V₂AuAl (I4/mmm) | r2SCAN | electrons per atom (filled shells, V 3d) 4.0 | band centre from the Fermi level (filled shells, V 3d) -1.46 eV | electrons per atom (filled shells, Au 5d) 9.5 | band centre from the Fermi level (filled shells, Au 5d) -5.73 eV | electrons per atom (filled shells, Al 3p) 2.6 | band centre from the Fermi level (filled shells, Al 3p) -3.45 eV
HfZr₂InB (P4/mmm) | r2SCAN | states at Fermi level with spin-orbit coupling 0.52 per eV per atom
Co3Ga (P63/mmc) | r2SCAN | magnetisation 1.27 T | spin polarisation at Fermi level -73 %
Gd₂BiO₂(001) grown on PbS(100) | r2SCAN+rVV10 | shortest distance across 2.96 Å | interface dipole 0.221 eV